Formula	Space group	Theory	Result	measured
Al<sub>9</sub>Pt<sub>2</sub>Sr	I4<sub>1</sub>/amd	DFT (r2SCAN)	energy above hull 59 meV/atom; cohesive energy 4.34 eV/atom; states at Fermi level 0.32 per eV per atom; unenhanced Sommerfeld coefficient 8.9 mJ/(mol K²); density 5.78 g/cm³; formation energy with spin-orbit coupling -0.544 eV/atom	-
BiSc	P6<sub>3</sub>/mmc	r2SCAN+rVV10	energy above hull 0.0 meV/atom; cohesive energy 4.24 eV/atom; states at Fermi level 0.20 per eV per atom; unenhanced Sommerfeld coefficient 0.94 mJ/(mol K²); density 7.73 g/cm³; formation energy with spin-orbit coupling -0.844 eV/atom	-
Ti2W	P-3m1	DFT (r2SCAN)	energy above hull 46 meV/atom; cohesive energy 5.77 eV/atom; states at Fermi level 1.02 per eV per atom; unenhanced Sommerfeld coefficient 7.23 mJ/(mol K²); density 9.47 g/cm³; formation energy with spin-orbit coupling 0.021 eV/atom	-
Ga<sub>2</sub>Ir<sub>4</sub>NiZn	P4/mmm	DFT (r2SCAN)	energy above hull 19 meV/atom; cohesive energy 5.35 eV/atom; states at Fermi level 0.38 per eV per atom; unenhanced Sommerfeld coefficient 7.12 mJ/(mol K²); density 15.98 g/cm³; formation energy with spin-orbit coupling -0.289 eV/atom	-
GaNi<sub>4</sub>V	C2/m	DFT (r2SCAN)	energy above hull 47 meV/atom; cohesive energy 4.60 eV/atom; states at Fermi level 0.63 per eV per atom; unenhanced Sommerfeld coefficient 8.88 mJ/(mol K²); density 8.72 g/cm³	-
BaPdIn5	P4/mmm	DFT (r2SCAN)	energy above hull 116 meV/atom; cohesive energy 3.02 eV/atom; states at Fermi level 0.39 per eV per atom; unenhanced Sommerfeld coefficient 6.37 mJ/(mol K²); density 7.30 g/cm³	-
ORhSbY	P4/nmm	DFT (r2SCAN)	energy above hull 99 meV/atom; cohesive energy 5.71 eV/atom; states at Fermi level 0.44 per eV per atom; unenhanced Sommerfeld coefficient 4.12 mJ/(mol K²); density 7.48 g/cm³; formation energy with spin-orbit coupling -1.970 eV/atom	-
RbU2Se5	Immm	r2SCAN+rVV10	energy above hull 7 meV/atom; cohesive energy 4.77 eV/atom; states at Fermi level 0.27 per eV per atom; unenhanced Sommerfeld coefficient 5.04 mJ/(mol K²); density 7.01 g/cm³; formation energy with spin-orbit coupling -1.487 eV/atom	-
Ce<sub>2</sub>S<sub>6</sub>SnTl<sub>3</sub>	C2/m	r2SCAN+rVV10	energy above hull 16 meV/atom; cohesive energy 4.42 eV/atom; states at Fermi level 0.89 per eV per atom; unenhanced Sommerfeld coefficient 25.3 mJ/(mol K²); density 6.14 g/cm³; formation energy with spin-orbit coupling -1.239 eV/atom	-
Au<sub>4</sub>Gd<sub>3</sub>Y	Pmm2	DFT (r2SCAN)	energy above hull 1 meV/atom; cohesive energy 4.63 eV/atom; states at Fermi level 0.66 per eV per atom; unenhanced Sommerfeld coefficient 12.56 mJ/(mol K²); density 11.51 g/cm³; formation energy with spin-orbit coupling -0.937 eV/atom	-
CrFeTi	Amm2	DFT (r2SCAN)	energy above hull 154 meV/atom; cohesive energy 4.28 eV/atom; states at Fermi level 0.74 per eV per atom; unenhanced Sommerfeld coefficient 5.25 mJ/(mol K²); density 6.56 g/cm³	-
BaSr3Al8	R3m	DFT (r2SCAN)	energy above hull 37 meV/atom; cohesive energy 3.28 eV/atom; states at Fermi level 0.49 per eV per atom; unenhanced Sommerfeld coefficient 13.7 mJ/(mol K²); density 3.55 g/cm³	-
BaZn2Sn2	P4/nmm	DFT (r2SCAN)	energy above hull 0.0 meV/atom; cohesive energy 2.77 eV/atom; states at Fermi level 0.25 per eV per atom; unenhanced Sommerfeld coefficient 2.95 mJ/(mol K²); density 6.56 g/cm³; formation energy with spin-orbit coupling -0.468 eV/atom	density 6.63 g/cm³ (CaBe2Ge2 type, measured density)
Fe<sub>2</sub>Hf<sub>6</sub>N	P2<sub>1</sub>/c	DFT (r2SCAN)	energy above hull 118 meV/atom; cohesive energy 6.25 eV/atom; states at Fermi level 0.65 per eV per atom; unenhanced Sommerfeld coefficient 13.68 mJ/(mol K²); density 12.63 g/cm³; formation energy with spin-orbit coupling -0.447 eV/atom	-
Ti5Al2Sn	I4/mcm	DFT (r2SCAN)	energy above hull 74 meV/atom; cohesive energy 4.55 eV/atom; states at Fermi level 0.77 per eV per atom; unenhanced Sommerfeld coefficient 14.48 mJ/(mol K²); density 4.87 g/cm³; formation energy with spin-orbit coupling -0.320 eV/atom	-
Mg<sub>2</sub>Pd<sub>2</sub>ScZn	Pmc2<sub>1</sub>	DFT (r2SCAN)	energy above hull 42 meV/atom; cohesive energy 3.45 eV/atom; states at Fermi level 0.51 per eV per atom; unenhanced Sommerfeld coefficient 7.26 mJ/(mol K²); density 5.78 g/cm³	-
Cu5FeS4	Pm	DFT (r2SCAN)	energy above hull 61 meV/atom; cohesive energy 3.88 eV/atom; states at Fermi level 0.09 per eV per atom; unenhanced Sommerfeld coefficient 2.1 mJ/(mol K²); density 5.26 g/cm³	Cu5FeS4 (bornite, Pbca): density 5.09 g/cm³ (calculated from X-ray cell)
FrGaP	Immm	r2SCAN+rVV10	energy above hull 36 meV/atom; states at Fermi level 0.26 per eV per atom; unenhanced Sommerfeld coefficient 1.86 mJ/(mol K²); density 5.36 g/cm³; formation energy with spin-orbit coupling -0.451 eV/atom	-
Pd<sub>2</sub>Pt<sub>6</sub>V	C2/m	DFT (r2SCAN)	energy above hull 58 meV/atom; cohesive energy 5.45 eV/atom; states at Fermi level 1.07 per eV per atom; unenhanced Sommerfeld coefficient 22.59 mJ/(mol K²); density 17.68 g/cm³; formation energy with spin-orbit coupling -0.222 eV/atom	-
AsGe<sub>3</sub>Pd<sub>4</sub>Sr<sub>2</sub>	P-4m2	DFT (r2SCAN)	energy above hull 46 meV/atom; cohesive energy 4.19 eV/atom; states at Fermi level 0.44 per eV per atom; unenhanced Sommerfeld coefficient 10.4 mJ/(mol K²); density 7.45 g/cm³	-
Au<sub>5</sub>Bi	Cmmm	DFT (r2SCAN)	energy above hull 89 meV/atom; cohesive energy 3.15 eV/atom; states at Fermi level 0.33 per eV per atom; unenhanced Sommerfeld coefficient 4.62 mJ/(mol K²); density 16.97 g/cm³; formation energy with spin-orbit coupling 0.136 eV/atom	-
BaHfZn<sub>4</sub>	P6/mmm	DFT (r2SCAN)	energy above hull 0.0 meV/atom; cohesive energy 2.64 eV/atom; states at Fermi level 0.55 per eV per atom; unenhanced Sommerfeld coefficient 7.80 mJ/(mol K²); density 7.31 g/cm³; formation energy with spin-orbit coupling -0.261 eV/atom	-
K<sub>3</sub>NaO<sub>9</sub>Os<sub>2</sub>	P6<sub>3</sub>/mmc	DFT (r2SCAN)	energy above hull 0.0 meV/atom; cohesive energy 4.57 eV/atom; states at Fermi level 0.13 per eV per atom; unenhanced Sommerfeld coefficient 4.7 mJ/(mol K²); density 4.99 g/cm³; formation energy with spin-orbit coupling -1.543 eV/atom	-
La<sub>4</sub>Rh<sub>3</sub>	I-43d	DFT (r2SCAN)	energy above hull 0.0 meV/atom; cohesive energy 5.31 eV/atom; states at Fermi level 0.73 per eV per atom; unenhanced Sommerfeld coefficient 12.04 mJ/(mol K²); density 7.90 g/cm³	-
AlLaSn	I4<sub>1</sub>md	DFT (r2SCAN)	energy above hull 0.0 meV/atom; cohesive energy 4.28 eV/atom; states at Fermi level 0.14 per eV per atom; unenhanced Sommerfeld coefficient 0.99 mJ/(mol K²); density 5.83 g/cm³; formation energy with spin-orbit coupling -0.690 eV/atom	-
CoIr<sub>2</sub>La<sub>6</sub>Rh	R3	DFT (r2SCAN)	energy above hull 87 meV/atom; cohesive energy 5.31 eV/atom; states at Fermi level 0.48 per eV per atom; unenhanced Sommerfeld coefficient 11.4 mJ/(mol K²); density 7.89 g/cm³; formation energy with spin-orbit coupling -0.489 eV/atom	-
MnNbNi<sub>14</sub>	P4/mmm	DFT (r2SCAN)	energy above hull 45 meV/atom; cohesive energy 4.75 eV/atom; states at Fermi level 1.11 per eV per atom; unenhanced Sommerfeld coefficient 41.8 mJ/(mol K²); density 9.06 g/cm³	-
VCo6Zn5	Cmmm	DFT (r2SCAN)	energy above hull 100 meV/atom; cohesive energy 3.36 eV/atom; states at Fermi level 0.47 per eV per atom; unenhanced Sommerfeld coefficient 13.4 mJ/(mol K²); density 8.62 g/cm³	-
La<sub>2</sub>Se<sub>9</sub>U<sub>2</sub>	Pmma	r2SCAN+rVV10	energy above hull 4 meV/atom; cohesive energy 5.12 eV/atom; states at Fermi level 0.20 per eV per atom; unenhanced Sommerfeld coefficient 6.0 mJ/(mol K²); density 7.58 g/cm³; formation energy with spin-orbit coupling -1.673 eV/atom	-
HfRh<sub>2</sub>Y<sub>2</sub>	P4/mbm	DFT (r2SCAN)	energy above hull 91 meV/atom; cohesive energy 5.79 eV/atom; states at Fermi level 0.74 per eV per atom; unenhanced Sommerfeld coefficient 8.75 mJ/(mol K²); density 8.64 g/cm³; formation energy with spin-orbit coupling -0.690 eV/atom	-
ordered ScGa<sub>1.5</sub>Al<sub>1.5</sub>	Pmmm	DFT (r2SCAN)	energy above hull 0.0 meV/atom; cohesive energy 3.92 eV/atom; states at Fermi level 0.32 per eV per atom; unenhanced Sommerfeld coefficient 3.04 mJ/(mol K²); density 4.69 g/cm³	-
Ag<sub>2</sub>Sn<sub>3</sub>Sr<sub>3</sub>	Cmcm	DFT (r2SCAN)	energy above hull 33 meV/atom; cohesive energy 3.21 eV/atom; states at Fermi level 0.44 per eV per atom; unenhanced Sommerfeld coefficient 8.32 mJ/(mol K²); density 5.93 g/cm³; formation energy with spin-orbit coupling -0.601 eV/atom	-